First-principles data

Q: What does PBEsol+DMFT give for TiV₃Cr₈ in P-4m2?
A: The linear specific heat coefficient γ is 33.35 mJ/(mol K²).

Task: estimate the DFT (r2SCAN) result for RhIr2Pt2 in C2/m.
Answer: energy above the ground-state hull 53 meV per atom, cohesive energy per atom 6.18 eV per atom, DOS at E_F 1.14 per eV per atom, bare electronic specific heat coefficient γ 13.45 mJ/(mol K²), ρ 20.08 g/cm³ and heat of formation with spin-orbit effects included 0.027 eV per atom

Task: estimate the DFT (r2SCAN) result for Ni₂TaGa in P6₃/mmc.
Answer: energy above the ground-state hull 0.0 meV per atom, cohesive energy per atom 5.43 eV per atom, DOS at E_F 0.57 per eV per atom, bare electronic specific heat coefficient γ 5.36 mJ/(mol K²), ρ 11.51 g/cm³ and heat of formation with spin-orbit effects included -0.404 eV per atom

Q: What does PET-OMAD-S (machine-learned potential) give for MoNi₂ in P6/mmm?
A: The S_298.15 is 87.33 J/(mol K).

Task: estimate the DFT (r2SCAN) result for SrGaPO in P6₃mc.
Answer: heat capacity C_v at 50 K 20.4 J/(mol K), heat capacity C_v at 100 K 46.4 J/(mol K), heat capacity C_v at 200 K 75.2 J/(mol K), heat capacity C_v at 298 K 86.4 J/(mol K), heat capacity C_v at 600 K 96.0 J/(mol K) and heat capacity C_v at 1000 K 98.4 J/(mol K)

Q: What does DFT (r2SCAN) give for CsRbAlF₆ in P3m1?
A: The energy above the ground-state hull is 62 meV per atom, the cohesive energy per atom is 4.22 eV per atom, the DOS at E_F is 1.15 per eV per atom, the bare electronic specific heat coefficient γ is 24.39 mJ/(mol K²) and the ρ is 3.94 g/cm³.

Q: What does DFT (r2SCAN) give for Au₅Al₂Bi in Immm?
A: The energy above the ground-state hull is 66 meV per atom, the cohesive energy per atom is 3.51 eV per atom, the DOS at E_F is 0.34 per eV per atom, the bare electronic specific heat coefficient γ is 6.32 mJ/(mol K²), the ρ is 13.15 g/cm³ and the heat of formation with spin-orbit effects included is -0.173 eV per atom.

Task: estimate the DFT (r2SCAN) result for ScMoCr₄ in F-43m.
Answer: energy above the ground-state hull 254 meV per atom, cohesive energy per atom 3.68 eV per atom, DOS at E_F 0.58 per eV per atom, bare electronic specific heat coefficient γ 8.16 mJ/(mol K²) and ρ 7.08 g/cm³

Task: estimate the PBEsol+DMFT result for Ti₂CoGa in P4/mmm.
Answer: linear specific heat coefficient γ 15.316 mJ/(mol K²)

Task: estimate the r2SCAN, harmonic result for MgHf₃N₄ in Pm-3m.
Answer: r2SCAN ratio of the top to the bottom of the first phonon gap (1 if gapless) 1.54, r2SCAN zero-point vibrational energy 65.2 meV per atom and vib. entropy (298 K, r2SCAN) 156.0 J/(mol K)

Q: What does DFT (r2SCAN) give for NbPt₂ in I4/mmm?
A: The energy above the ground-state hull is 24 meV per atom, the cohesive energy per atom is 6.68 eV per atom, the DOS at E_F is 0.45 per eV per atom, the bare electronic specific heat coefficient γ is 3.18 mJ/(mol K²), the ρ is 16.47 g/cm³ and the heat of formation with spin-orbit effects included is -0.722 eV per atom.

Task: estimate the r2SCAN+rVV10 result for amorphous P5Se68S27 (remark: a learned potential made the glass).
Answer: vibrational entropy at 300 K 4.88 k_B per atom and E_ZPE 30.9 meV per atom

Q: What does DFT (r2SCAN) give for HfTi₂Nb₂ in P2₁/m?
A: The energy above the ground-state hull is 87 meV per atom, the cohesive energy per atom is 5.64 eV per atom, the DOS at E_F is 0.93 per eV per atom, the bare electronic specific heat coefficient γ is 10.95 mJ/(mol K²), the ρ is 8.23 g/cm³ and the heat of formation with spin-orbit effects included is 0.073 eV per atom.

Task: estimate the r2SCAN+rVV10 result for Rb₃Np₂ZrSe₆ in C2/m.
Answer: energy above the ground-state hull 30 meV per atom, cohesive energy per atom 4.57 eV per atom, DOS at E_F 0.25 per eV per atom, bare electronic specific heat coefficient γ 7.1 mJ/(mol K²), ρ 5.93 g/cm³ and heat of formation with spin-orbit effects included -1.661 eV per atom

Q: What does DFT (r2SCAN) give for Zr₃Co₃Ge₃H₂ in P-62m?
A: The energy above the ground-state hull is 14 meV per atom, the cohesive energy per atom is 4.90 eV per atom, the DOS at E_F is 0.43 per eV per atom, the bare electronic specific heat coefficient γ is 11.2 mJ/(mol K²) and the ρ is 7.86 g/cm³.

Task: estimate the DFT (r2SCAN) result for Y₂Pt₆B in P-3m1.
Answer: energy above the ground-state hull 53 meV per atom, cohesive energy per atom 6.39 eV per atom, DOS at E_F 0.16 per eV per atom, bare electronic specific heat coefficient γ 3.42 mJ/(mol K²), ρ 15.25 g/cm³ and heat of formation with spin-orbit effects included -0.951 eV per atom